Calculations on orthorhombic Ca2 Ge1 Si3 Zn4 [Amm2, orthorhombic] with DFT (PBEsol) (remark: doubtful: it relaxed to a cell whose proportions differ from the given one's by over 8%) yield a cell volume (20 atoms) of 356.7 Å³.

With DFT (PBEsol), we obtain for orthorhombic Ag2 Cd1 Se2 Te2 Ti1 [Fmm2, orthorhombic] a volume of the conventional unit cell of 904.5 Å³, a number of formula units Z of 4 and a volume per atom of 28.27 Å³.

Calculations on rhombohedral C5 Hf4 Ta1 [R-3m, rhombohedral] with DFT (r2SCAN) yield a unit-cell volume (hexagonal axes, 30 atoms) of 365.4 Å³ and a volume per atom of 12.18 Å³.

With r2SCAN+SOC, we obtain for tetragonal Cu1 Y3 Zn2 [P4/mmm, tetragonal] a cell volume (Z = 1) of 132.0 Å³.

With GFN1-xTB (tight binding), we obtain for tetragonal As1 In3 P2 [I-4m2, tetragonal] a cell volume V (Z = 2) of 324.6 Å³.

With DFT (PBE), we obtain for hexagonal P1 Pa1 Pt1 [P63/mmc, hexagonal] a conventional cell volume of 115.3 Å³, a number of formula units Z of 2 and a volume per atom of 19.22 Å³.

With PBE+D3(BJ), we obtain for monoclinic Mo1 Se4 W1 [C2/m, monoclinic] a unit cell volume of 475.1 Å³ and a number of atoms in the cell of 24.

With r2SCAN+D4, we obtain for trigonal Po2 S11 Se11 W12 [P3, trigonal] a unit-cell volume of 731.9 Å³ and a number of atoms in the cell of 36.

Calculations on monoclinic digallium trisulfide with PET-OMat-S (machine-learned potential) yield a unit cell volume (Z = 4) of 458.3 Å³ and a volume per atom of 22.91 Å³.

With DFT (r2SCAN), we obtain for orthorhombic Ga1 Hf1 Ir1 [Pnma, orthorhombic] a volume of the unit cell (12 atoms) of 203.3 Å³.

Calculations on monoclinic Al1 Ga1 In2 Se4 [C2, monoclinic] with hybrid DFT (HSE06) yield a cell volume of 446.1 Å³, a number of formula units Z of 2 and a volume per atom of 27.88 Å³.

Calculations on orthorhombic Ag1 S2 Te1 [Pmn21, orthorhombic] with r2SCAN+D3(BJ)-ATM yield a conventional cell volume of 193.7 Å³, a number of formula units Z of 2 and a volume per atom of 24.21 Å³.

Calculations on Mg3ZnGe8 [R-3m] with MACE-MPA-0 (machine-learned potential) yield a cell volume V (hexagonal axes) of 752.8 Å³ and a number of formula units Z of 3.

With r2SCANh, we obtain for cubic Mg16 O1 S15 [I-43m, cubic] a unit cell volume (Z = 2) of 1389 Å³ and a volume per atom of 21.71 Å³.

Calculations on rhombohedral C1 Ge1 Sn2 [R3m, rhombohedral] with PBE+D3 yield a unit-cell volume (hexagonal axes) of 246.2 Å³ and a number of formula units Z of 3.

With DFT (r2SCAN), we obtain for rhombohedral Ir9 La2 Sr1 [R-3m, rhombohedral] a conventional cell volume (hexagonal axes) of 668.2 Å³ and a number of formula units Z of 3.

Calculations on Rb2VO3 [P21/m] with r2SCAN+U yield a unit cell volume (Z = 2) of 212.8 Å³ and a volume per atom of 17.73 Å³.

With rev-vdW-DF2, we obtain for trigonal S2 Se4 V3 [P3m1, trigonal] a conventional cell volume (Z = 1) of 175.3 Å³ and a volume per atom of 19.48 Å³.

With AM05, we obtain for tetragonal Ba1 Ga3 Zn1 [I-4m2, tetragonal] a volume of the conventional unit cell (10 atoms) of 214.2 Å³.

Calculations on rhombohedral Ca1 Nb1 O3 [R3c, rhombohedral] with MACE-MPA-0 (machine-learned potential) yield a unit cell volume (hexagonal axes, Z = 6) of 384.6 Å³.

Calculations on orthorhombic Hf2 N3 Nb1 [Immm, orthorhombic] with SevenNet-0 (machine-learned potential) yield a conventional cell volume of 138.8 Å³ and a number of formula units Z of 2.

With vdW-DF3-opt2, we obtain for Ni3Sn-type lanthanum trialuminide a cell volume of 176.4 Å³ and a number of atoms in the cell of 8.

With DFT (r2SCAN), we obtain for rhombohedral lutetium sesquitelluride (Lu2Te3) [R-3c, rhombohedral] a cell volume (hexagonal axes, 30 atoms) of 1016 Å³ and a volume per atom of 33.86 Å³.

Calculations on Sb2Cr4O11 [C2/m] with PBE+U yield a cell volume V (Z = 2) of 400.2 Å³.